MS-B86bl run on HfSnS4 [Pnc2, orthorhombic] finished: unit cell volume (Z = 2) = 270.2 Å³
PET-OMat-S (machine-learned potential) run on SnSi4C5 [P3m1, trigonal] finished: unit-cell volume = 116.0 Å³, number of formula units Z = 1
r²SCAN run on Pt3CuAl [Cmcm, orthorhombic] finished: conventional cell volume (Z = 4) = 281.2 Å³
r²SCAN run on La6ZnIn [I4/mmm, tetragonal] finished: cell volume = 526.6 Å³, number of formula units Z = 2
GGA-PBEsol run on Sc2Zr10Ga4C7Br [R-3m] finished: cell volume V (hexagonal axes, 72 atoms) = 1146 Å³
GGA-PBEsol run on Mg2ZnO3 [P-3m1, trigonal] finished: volume of the unit cell = 133.6 Å³, number of atoms in the cell = 12
GGA-PBEsol run on B7PAs2Sb4 [R3m, rhombohedral] finished: volume of the conventional unit cell (hexagonal axes, 42 atoms) = 663.0 Å³
PET-OMat-S (machine-learned potential) run on Co3AsTe4 [I-42m] finished: cell volume V (16 atoms) = 398.6 Å³, volume per atom = 24.91 Å³